Simulation summary

| compound | symmetry | method | remark | result |
|---|---|---|---|---|
| Ca4AgO5 | I4/m | DFT (r2SCAN) | has imaginary modes | most imaginary phonon frequency -237 cm-1 |
| KBaVO4 | Pnma | DFT (r2SCAN) | has imaginary modes | most imaginary phonon frequency -14 cm-1; highest phonon frequency 912 cm-1; highest longitudinal phonon frequency at gamma 910 cm-1 |
| MnAlF5 | Cmcm | r2SCAN+U | has imaginary modes | most imaginary phonon frequency -34 cm-1; highest phonon frequency 754 cm-1; highest longitudinal phonon frequency at gamma 754 cm-1 |
| SrRuO3 (SRO) | Cm | DFT (r2SCAN) | has imaginary modes | most imaginary phonon frequency -40 cm-1 |
| BaSiTe3 | P-1 | r2SCAN+rVV10 | has imaginary modes | most imaginary phonon frequency -17 cm-1; highest phonon frequency 400 cm-1; highest longitudinal phonon frequency at gamma 400 cm-1 |
| AgCrO4 | Cmcm | DFT (r2SCAN) | has imaginary modes | most imaginary phonon frequency -161 cm-1 |
| RbSc3F10 | Pmma | DFT (r2SCAN) | has imaginary modes | most imaginary phonon frequency -18 cm-1; highest phonon frequency 654 cm-1; highest longitudinal phonon frequency at gamma 649 cm-1 |
| Sr3LaAl3TaO12 | Amm2 | DFT (r2SCAN) | has imaginary modes | most imaginary phonon frequency -88 cm-1 |
| AgAl(SO4)2 | C2/m | DFT (r2SCAN) | has imaginary modes | most imaginary phonon frequency -42 cm-1; highest phonon frequency 1303 cm-1; highest longitudinal phonon frequency at gamma 1303 cm-1 |
| CsZnPO4 (caesium zinc phosphate) | Pna2_1 | DFT (r2SCAN) | has imaginary modes | most imaginary phonon frequency -30 cm-1; highest phonon frequency 1165 cm-1; highest longitudinal phonon frequency at gamma 1165 cm-1 |
| MgMnSnF6 | P312 | r2SCAN+U | has imaginary modes | most imaginary phonon frequency -28 cm-1; highest phonon frequency 506 cm-1; highest longitudinal phonon frequency at gamma 506 cm-1 |
| YInMo2O8 | P-3m1 | r2SCAN+U | has imaginary modes | most imaginary phonon frequency -65 cm-1; highest phonon frequency 970 cm-1 |